Calculated properties

Ag3 Pd1 Sr4 (No. 25); DFT-r2SCAN; width of the hyperbolic region 0.00 eV; ⟨ε$_{2}$^inter⟩ (800–2500 nm) 20
Bi2 Cu1 (No. 12); r2SCAN+rVV10; width of the hyperbolic region 0.00 eV; ⟨ε$_{2}$^inter⟩ (800–2500 nm) 57
Ag4 Au1 La5 (No. 123); DFT-r2SCAN; width of the hyperbolic region 0.00 eV; ⟨ε$_{2}$^inter⟩ (800–2500 nm) 22
Pt2 Sn5 (No. 166); DFT-r2SCAN; width of the hyperbolic region 0.00 eV; ⟨ε$_{2}$^inter⟩ (800–2500 nm) 48
Nb1 Ta1 W1 (No. 12); DFT-r2SCAN; width of the hyperbolic region 0.00 eV; ⟨ε$_{2}$^inter⟩ (800–2500 nm) 31
Hf2 Ir3 Y1 (No. 123); DFT-r2SCAN; width of the hyperbolic region 0.00 eV; ⟨ε$_{2}$^inter⟩ (800–2500 nm) 36
Co4AgGa5 (P4/mmm); DFT-r2SCAN; width of the hyperbolic region 0.00 eV; ⟨ε$_{2}$^inter⟩ (800–2500 nm) 24
Ag1 Al5 Zn4 (No. 12); DFT-r2SCAN; width of the hyperbolic region 0.00 eV; ⟨ε$_{2}$^inter⟩ (800–2500 nm) 35